Formula	Symmetry	Method	Remark	Result
smithsonite (zinc carbonate)	No. 167	SCAN	-	unit cell volume (hexagonal axes, Z = 6) 277.7 Å³
AsP₅Te₆	No. 8	rVV10	-	unit cell volume (24 atoms) 625.4 Å³; volume per atom 26.06 Å³
titanium dioxide (TiO₂)	No. 194	AM05	-	unit cell volume (12 atoms) 290.8 Å³
WCoPt₆	No. 69	r²SCAN	doubtful	unit cell volume (Z = 4) 475.5 Å³
delafossite silver gallium oxide	No. 166	PET-OMat-S (machine-learned potential)	-	unit cell volume (hexagonal axes, Z = 3) 150.1 Å³
Mn₂Fe₂CoNi₃	No. 69	PBEsol	doubtful: the cells may differ in a second way, such as a distortion that only some of them made, so their differences needn't come from the stated change	unit cell volume 341.9 Å³; number of atoms in the cell 32
SnPb₃O₆	No. 146	SevenNet-0 (machine-learned potential)	-	unit cell volume (hexagonal axes, 30 atoms) 567.3 Å³
sodium bromate (NaBrO₃)	No. 198	r2SCAN+rVV10	-	unit cell volume 288.6 Å³; number of atoms in the cell 20; volume per atom 14.43 Å³
RbCu2F5	C2/c	r²SCAN	-	unit cell volume 465.3 Å³; number of formula units Z 4; volume per atom 14.54 Å³
V₂Si₂O₉	No. 31	r²SCAN	-	unit cell volume (26 atoms) 489.3 Å³
InSbSTe₂	No. 44	SevenNet-l3i5 (machine-learned potential)	-	unit cell volume 580.3 Å³; number of atoms in the cell 20
TaNb₆WC₄	No. 156	PBEsol	-	unit cell volume 163.1 Å³; number of formula units Z 1
Ca₂In₄SO₇	No. 160	PBEsol	-	unit cell volume (hexagonal axes, 42 atoms) 628.7 Å³
U3Si	I4/mcm	PBE	-	unit cell volume (Z = 4) 307.7 Å³; volume per atom 19.23 Å³
thallium gallium telluride (TlGaTe₂)	No. 140	LDA	-	unit cell volume (Z = 4) 450.9 Å³
GdAuOSe	No. 129	PBEsol+U	-	unit cell volume 143.9 Å³; number of formula units Z 2